Simulation summary

[SevenNet-l3i5 (machine-learned potential)] Zr₄CdSnC₂ (No. 187): unit cell volume = 148.4 Å³, number of formula units Z = 1
[rev-vdW-DF2] SrAg₂Te₂ (No. 139): unit cell volume = 279.5 Å³, number of atoms in the cell = 10
[PBE] ZrTiMoSi6 (P2): unit cell volume (Z = 1) = 133.0 Å³, volume per atom = 14.78 Å³
[r2SCAN+rVV10] Be₂PoTe (No. 156): unit cell volume = 94.64 Å³, number of formula units Z = 1
[r²SCAN] Pb₂BiTaO₆ (No. 148): unit cell volume (hexagonal axes, Z = 3) = 452.4 Å³
[r²SCAN] ScAlHf2N2 (P63/mmc): unit cell volume = 170.9 Å³, number of atoms in the cell = 12
[PBEsol] orthorhombic tridymite (silica) (No. 20): unit cell volume (24 atoms) = 366.0 Å³
[PBE+D3(BJ)] alpha-SnO (P4/nmm): unit cell volume = 70.04 Å³, number of atoms in the cell = 4
[r²SCAN] Sc₃Rh₂In₃ (No. 189): unit cell volume (8 atoms) = 157.6 Å³
[SevenNet-0 (machine-learned potential)] Bi₃SbSeTe₅ (No. 44): unit cell volume (20 atoms) = 664.6 Å³
[r2SCAN+rVV10] CsPbBr₂Cl (No. 62): unit cell volume (Z = 4) = 754.0 Å³
[r²SCAN] TiFeCoSi (No. 216): unit cell volume (16 atoms) = 183.3 Å³